Simulation summary

When PbMgF6 (space group #148) is calculated with PBE, the shear modulus of elasticity is 22 GPa and the Young's modulus is 47 GPa.
We ran r2SCAN+rVV10 on TlAgTe (space group #194) and found that its shear modulus of elasticity is 15.2 GPa and its Young's modulus is 40 GPa.
When ScCr2 (space group I4122) is calculated with r2SCAN, the shear modulus of elasticity is 33 GPa and the Young's modulus is 85 GPa.
When Cs2LiAgPo2 (space group P-4m2) is calculated with r2SCAN+rVV10, the shear modulus of elasticity is 7 GPa and the Young's modulus is 20 GPa.
When V2WO6 (space group #162) is calculated with r2SCAN, the shear modulus of elasticity is 126 GPa and the Young's modulus is 327 GPa.
When LaY2C4S (space group #71) is calculated with r2SCAN, the shear modulus of elasticity is 49 GPa and the Young's modulus is 129 GPa.
We ran r2SCAN on GdNiB4 (space group #65) and found that its shear modulus of elasticity is 149.9 GPa and its Young's modulus is 358 GPa.
When LiMgPO4 (space group Cmcm) is calculated with r2SCAN, the shear modulus of elasticity is 75 GPa and the Young's modulus is 185 GPa.
When LaPtIn2 (space group #63) is calculated with r2SCAN, the shear modulus of elasticity is 31 GPa and the Young's modulus is 82 GPa.
When Ba2Pt8Ag2Zn7 (space group #12) is calculated with r2SCAN, the shear modulus of elasticity is 45 GPa and the Young's modulus is 119 GPa.
We ran r2SCAN+rVV10 on CsAgC4Cl2 (space group #6) and found that its shear modulus of elasticity is 32 GPa and its Young's modulus is 82 GPa.
When B19 AuCd is calculated with r2SCAN, the shear modulus of elasticity is 18 GPa and the Young's modulus is 51 GPa.
We ran r2SCAN+rVV10 on HgNi2Te3 (space group #164) and found that its shear modulus of elasticity is 24 GPa and its Young's modulus is 63 GPa.
When KBi2CdO6 (space group #2) is calculated with r2SCAN+rVV10, the shear modulus of elasticity is 20 GPa and the Young's modulus is 52 GPa.
When RuCu4Zn2 (space group #166) is calculated with r2SCAN, the shear modulus of elasticity is 42 GPa and the Young's modulus is 117 GPa.
We ran r2SCAN on Ta2Ru (space group I4/mmm) and found that its shear modulus of elasticity is 82 GPa and its Young's modulus is 222 GPa.